DFT results

With HSE06, we obtain for a Pt dopant on an In site in non-crystalline In0.1429Ga0.1429Zn0.1429O0.5714 (remark: this method missed its lab check; a learned potential made the glass) a trap level σ over sites (vertical transition 0 → +1, energies from E_v) of 0.35 eV, a trap level σ over sites (vertical transition -1 → 0, energies from E_v) of 0.34 eV, a trap level σ over sites (vertical transition -2 → -1, energies from E_v) of 0.23 eV and a trap level σ over sites (vertical transition -3 → -2, energies from E_v) of 0.28 eV.
Calculations on interstitial Ti in amorphous SiO2 with HSE06 (remark: this method missed its lab check; a learned potential made the glass; HSE06 spreads holes too much in silica; only 3 of 6 sites gave a value) yield a trap level σ over sites (vertical transition +1 → 0, energies from E_v) of 0.20 eV.